Calculated properties

- Pr21Fe8C12Bi7 [#225]: r2SCAN meta-GGA max. spin moment in a sphere (excl. 4f moments) 1.84 Bohr magnetons, total energy of the lowest non-AM ordering minus that of the lowest AM ordering -5.4 meV per magnetic atom
- Rb2PbPuBr8 [#10]: r2SCAN+U energy above hull (E_hull) 81 meV/atom, crystal density 4.22 g/cc
- zinc-blende AlSb(110)/fluorite CaF2(110) heterointerface: r2SCAN+rVV10 with HSE06 band edges barrier height for holes going from the film to the substrate 5.62 eV, barrier height for electrons going from the substrate to the film -2.31 eV
- Cu2GeTe2Se [#44]: r2SCAN+rVV10 crystal density 6.00 g/cc, E_compound − E_competing phases 30 meV/atom, cohesive energy Ec 3.48 eV atom⁻¹, Fermi-level density of states 0.20 per eV per atom
- Zn17VW18N36(0001) [#164]: r2SCAN meta-GGA (remark: perhaps lowered by a distortion) surface formation energy 1.79 J/m²
- Nd3Zn11 [Immm]: r2SCAN meta-GGA CIELAB lightness L* 81, a* (CIELAB colour) 2, b* (CIELAB color) -1, chroma C* 2
- Zn5AuCu2 [#139]: WC N(E) within ~0.2 eV of EF 0.232 states/eV per atom
- ordered LaCuSn0.5Ge0.5 [#187]: r2SCAN meta-GGA E_form -0.69 eV atom⁻¹
- Fe7Zn [#139]: r2SCAN meta-GGA minimum Fe–Fe interatomic distance 2.47 angstrom, NN Fe–Zn separation 2.50 angstrom
- La2CuN2F2 [#139]: r2SCAN meta-GGA DOS at EF 0.11 per eV per atom
- NiAg6 [#166]: rSCAN calculated energy band gap 0.00 eV
- Cr3S4 [#227]: r2SCAN meta-GGA CIELAB lightness L* 61, a* (CIELAB colour) 1, b* (CIELAB color) 12, chroma C* 12
- Mg6GeO8 [#225], external pressure of 6 GPa: r2SCAN meta-GGA lattice constant a 8.271 angstrom, crystal density 4.067 g/cc, average distance from each atom to its closest neighbor 1.989 angstrom, shortest O–neighbor distance in the first coordination shell 1.900 angstrom, longest O–X distance (X = first-shell neighbor) 2.075 angstrom, relative volume variation -3.541 %
- Ba2GeP2 [P21/c]: r2SCAN with spin–orbit coupling (remark: The undoped crystal's own electrons and holes change the coefficient by 10 μV/K or more up to 10¹⁸ per cm³ at 600 K and up to 10¹⁹ at 900 K, and the second set's often at heavier doping and lower temperature too. Those values, of which some even have their sign reversed, hang on the gap, and on giving electrons and holes the same relaxation time. r2SCAN usually makes a gap too narrow. HSE06 gives these bands a gap of 0.94 eV) thermoelectric power of the undoped crystal at 600 K with density-of-states scattering -353 uV/K, thermoelectric power of the undoped crystal at 900 K with density-of-states scattering -298 uV/K
- KCaBiCl6 [#163]: AMSET without the carriers' screening of phonons (r2SCAN's bands fitted to HSE06's, with spin-orbit coupling) n-type carrier mobility at 900 K computed with AMSET 0.0 cm²/(V s), maximum n-type power factor at 900 K (AMSET) 0.0 μW/(cm K²), n-type Seebeck coefficient S (10¹⁹ cm⁻³, 900 K, AMSET) -555 uV/K, zT_max (n-type, 900 K, assumed κ_lat) 0.00, AMSET electron mobility along the second-best axis at 900 K 0.0 cm²/(V s), 1/τ_POP (electrons, pure crystal, 900 K) 1618.5 per ps
- BaZnOSe [#156]: r2SCAN meta-GGA electron effective mass mn* (density of states) 0.24 m_e, effective conduction band density of states (300 K) 3e+18 cm^-3, energy offset of the second conduction band from the first 1.90 eV, mh* 0.80 m_e, valence band DOS mass 1.8 m_e, effective density of states for holes at T = 300 K 5.9e+19 cm^-3